Computed values

Formula	Space group	System	Method	Remark	Result	measured
LaMn3Ga4O12	Im-3	at 600 K	r2SCAN+U	-	lattice thermal conductivity without isotope scattering 5.2 W/(m·K); lattice thermal conductivity at a crystallite size of 100 nm 3.5 W/(m·K); lattice thermal diffusivity 1.3 mm²/s; constant-volume heat capacity 3.76 MJ/(m³ K); heat-capacity-weighted anharmonic phonon linewidth as a percentage of frequency 4.0	-
C₄N₅S₃	P-1, #2	-	r2SCAN+rVV10	-	band-gap shift per unit pressure -62.0 meV/GPa; calculated band-gap deformation potential dE_g/d ln V 0.93 eV; calculated slope of the minimum direct gap vs. ln(V/V0) 0.87 eV; d(log moment)/d(log volume) 1.07; inverse volume compressibility 15.1 GPa	-
Zr₄C₂PS	P-6m2, #187	-	DFT-r2SCAN	-	shear modulus of elasticity 124 GPa; E 302 GPa; transverse contraction ratio 0.21; calculated density 5.99 g/cm^3; inverse volume compressibility 176 GPa; AU 0.08	-
Mg5In4	I4/mmm	-	DFT-r2SCAN	-	interband part of Im ε(ω) at a photon energy of 3 eV 4.5; interband part of Im ε(ω) at a photon energy of 5 eV 0.98	-
2H-SnS2	P-3m1	sheet, 3 layers	PBEsol+D3	-	surface electron affinity (EA) 5.22 eV	SnS2 (P-3m1): surface electron affinity 4.16 eV (single crystal, 300 K, slight surface contamination, possible band bending, XPS and IPES)
Cd₂OS	Cm, #8	(010)-oriented surface, 5.8 Å thick	r2SCAN+D3(BJ)	-	surface electron affinity (EA) 4.31 eV	-
Ca₃AsP	P2₁/c, #14	electrons as charge carriers	r2SCAN + spin-orbit coupling	The undoped crystal's own electrons and holes change the coefficient by 10 μV/K or more up to 10¹⁸ per cm³ at 900 K, and the second set's often at heavier doping and lower temperature too. Those values hang on the gap, and on giving electrons and holes the same relaxation time. r2SCAN usually makes a gap too narrow. HSE06 gives these bands a gap of 1.48 eV	peak thermoelectric power factor per relaxation time at room temperature 12 ×10¹⁰ W/(m K² s); peak thermoelectric power factor per relaxation time at 900 K 19 ×10¹⁰ W/(m K² s)	-
Sr2AuNpS5	Cmc21	-	DFT-r2SCAN	-	magnitude of ms(Np) with SOC 2.64 Bohr magnetons	-
Fr2EuF4	I4/mmm	-	DFT-r2SCAN	-	principal component of the electric field gradient at the francium site -9.77 ×10²¹ V/m²; EFG asymmetry parameter η at the Fr site 0.00; principal component of the electric field gradient at the europium site -2.55 ×10²¹ V/m²; EFG asymmetry parameter η at the Eu site 0.00; size of the Eu NMR quadrupolar coupling CQ 55.6 MHz; frequency of the uppermost Eu NQR line 16.7 MHz	-
HgIn	R-3m, #166	-	DFT-r2SCAN	-	energy width ΔE of the hyperbolic window 0.00 eV; mean interband ε″ (800–2500 nm) 26	-
Ba₂ZnGa₃	Cm, #8	-	DFT-r2SCAN	-	C46 -3.0 GPa	-
Ca₂V₂O₇(O₂)	C2/c, #15	-	DFT-r2SCAN	-	shear modulus of elasticity 16.6 GPa; E 44.3 GPa; transverse contraction ratio 0.33; calculated density 2.77 g/cm^3; inverse volume compressibility 41.5 GPa; AU 1.3	-